{"formula": "Ra5Hg3Sb", "sg": "Cmmm", "xc": "r2SCAN+D4", "calculated density [g cm⁻³]": 7.95}
{"formula": "AgO₂Y", "sg": "R-3m", "xc": "r2SCAN", "calculated density [g cm⁻³]": 5.76, "energy relative to competing phases [meV atom⁻¹]": -6, "cohesive energy per atom [eV/atom]": 5.65}
{"formula": "BiCuNi₂O₆", "sg": "Pnnm", "xc": "r2SCAN+U+rVV10", "calculated density [g cm⁻³]": 7.40, "energy relative to competing phases [meV atom⁻¹]": 21}
{"formula": "AsCsF₂O", "sg": "P2₁2₁2₁", "xc": "r2SCAN", "calculated density [g cm⁻³]": 4.17, "energy relative to competing phases [meV atom⁻¹]": 12, "cohesive energy per atom [eV/atom]": 3.86}
{"formula": "Bi₂FeO₆", "sg": "P321", "xc": "r2SCAN+U", "calculated density [g cm⁻³]": 8.14, "spin-orbit-corrected formation energy per atom [eV/atom]": -1.122}
{"formula": "Zr4BN2", "sg": "C2/m", "xc": "r2SCAN", "calculated density [g cm⁻³]": 6.47, "energy relative to competing phases [meV atom⁻¹]": 63, "cohesive energy per atom [eV/atom]": 6.84, "electronic DOS g(E_F) [per eV per atom]": 0.34}
{"formula": "Mo₃Ti₂", "sg": "C2/m", "xc": "r2SCAN", "calculated density [g cm⁻³]": 8.033, "mean nearest-neighbour distance [angstrom]": 2.688, "a-axis lattice constant [angstrom]": 12.87, "unit-cell edge length b [angstrom]": 4.451, "lattice parameter c [angstrom]": 2.791, "cell angle beta (conventional cell) [degrees]": 97.29}
{"formula": "perovskite CaRhO3", "sg": "Pnma", "xc": "r2SCAN", "calculated density [g cm⁻³]": 5.63, "energy relative to competing phases [meV atom⁻¹]": 25, "cohesive energy per atom [eV/atom]": 5.10, "electronic DOS g(E_F) [per eV per atom]": 0.35}
{"formula": "BeCdSn2P4", "sg": "I-4", "xc": "r2SCAN+rVV10", "calculated density [g cm⁻³]": 4.49, "energy relative to competing phases [meV atom⁻¹]": 24, "cohesive energy per atom [eV/atom]": 3.50}
{"formula": "AsCo₂O₆Ta", "sg": "P-3", "xc": "r2SCAN+U+rVV10", "calculated density [g cm⁻³]": 6.44}
{"formula": "SeSi", "sg": "C2", "xc": "r2SCAN+rVV10", "calculated density [g cm⁻³]": 3.75, "energy relative to competing phases [meV atom⁻¹]": 36, "cohesive energy per atom [eV/atom]": 4.10}
{"formula": "non-crystalline Ge–Sb–Se (31 at.% Ge, 33 at.% Sb and 36 at.% Se)", "xc": "r2SCAN+rVV10", "remark": "a learned potential made the glass", "mass density (ρ) [g cm⁻³]": 5.306, "modulus of elasticity [GPa]": 32.234, "average CN": 2.973, "average bond length [angstrom]": 2.614, "formation energy E_f [eV/atom]": -0.039}